Computed values

At the r2SCAN level, SnIrLu (F-43m, #216) shows a conventional cell volume of 271.8 Å³, a number of atoms in the cell of 12 and a volume per atom of 22.65 Å³.
According to LDA, BaCaSn$_2$O$_6$ (P4/mmm, #123) has a cell volume of 131.6 Å³, a number of formula units Z of 1 and a volume per atom of 13.16 Å³.
At the BEEF-vdW level, Hf<sub>4</sub>C<sub>2</sub>AsTe (P-6m2, #187) shows a unit cell volume (8 atoms) of 134.3 Å³ and a volume per atom of 16.78 Å³.
At the r2SCAN level, Ni<sub>6</sub>Tm<sub>3</sub>Ge<sub>2</sub> (Im-3m, #229) shows a unit cell volume of 660.4 Å³, a number of atoms in the cell of 44 and a volume per atom of 15.01 Å³.
According to r2SCAN+rVV10, ZnIn2Ga2As4Te (R3m) has a volume of the unit cell (hexagonal axes) of 775.8 Å³ and a number of formula units Z of 3.
At the r2SCAN+rVV10 level, Ca3SnSe4 (P4/mmm) shows a volume of the conventional unit cell of 209.4 Å³ and a number of formula units Z of 1.
At the rigid-ion Morse (force field) level, Sr<sub>2</sub>SiO<sub>4</sub> (I4/mmm, #139) shows a cell volume V (Z = 2) of 174.8 Å³ and a volume per atom of 12.49 Å³.
According to PBEsol, PbRhZrLi (F-43m, #216) has a unit cell volume (Z = 4) of 271.9 Å³.
According to EAM (force field), AgAu (P-6m2, #187) has a conventional cell volume (2 atoms) of 33.69 Å³.
At the HSE06+D3 level, Nb<sub>2</sub>Cs<sub>3</sub>AsSe<sub>11</sub> (Cc, #9) shows a unit cell volume (Z = 4) of 1996 Å³.
According to r2SCAN+U, V<sub>2</sub>Ni<sub>2</sub>O<sub>7</sub> (P2<sub>1</sub>/c, #14) has a cell volume (Z = 4) of 499.8 Å³.
According to WC, AlCuMo (I4mm, #107) has a unit cell volume of 82.25 Å³, a number of formula units Z of 2 and a volume per atom of 13.71 Å³.